{"compound": "Cs2NaScH6", "space_group": "Fm-3m, cubic", "system": "neutral Na-on-Sc antisite defect, simulation box of 40 atoms", "method": "SCAN", "net spin magnetic moment per cell [μB]": 2, "max. atomic spin moment m_s [μB]": 0.090}
{"compound": "Eu2PI", "space_group": "R-3m", "system": "neutral I vacancy, 28-atom cell", "method": "HSEsol", "net spin magnetic moment per cell [μB]": 99, "max. atomic spin moment m_s [μB]": 6.932}